| Formula | Space group | Functional | Resistivity temperature coefficient α at 300 K [% per K] | Specific electrical resistance at 77 K [μΩ-cm] | ρ_wire (8 nm, 300 K, best of three axes) [μΩ-cm] | Current-weighted electron mean free path at 300 K [nm] | Drude lifetime τ_D at T = 300 K [fs] | Electron thermal conductivity k_e at 300 K (WF law) [W m⁻¹ K⁻¹] |
|---|---|---|---|---|---|---|---|---|
| MnP-type zirconium monotelluride | - | r2SCAN meta-GGA | 0.36 | 14 | 100 | 6.1 | 15 | 9.1 |
| hexagonal scandium monotelluride (ScTe) | P63/mmc, #194 | r2SCAN meta-GGA | 0.36 | 14 | 92 | 4.2 | 11 | 9.0 |
| La3InGa2 | P4/mmm | r2SCAN meta-GGA | 0.34 | 11 | 75 | 8.6 | 9.6 | 15 |
| cubic PtAg7 | Fm-3m, #225 | r2SCAN meta-GGA | 0.35 | 0.50 | 21 | 57 | 46 | 280 |
| tetragonal ThGeSe | I4/mmm, #139 | PBEsol+SOC | 0.34 | 7.2 | 53 | 12 | 8.6 | 21 |
| YSi3 | I4/mmm | r2SCAN meta-GGA | 0.38 | 5.2 | 47 | 5.3 | 7.0 | 19 |
| SrNiSn3 | I4mm | PBEsol+SOC | 0.35 | 4.1 | 40 | 10 | 14 | 35 |
| cubic RhSn | P213, #198 | r2SCAN meta-GGA | 0.35 | 8.3 | 110 | 11 | 28 | 15 |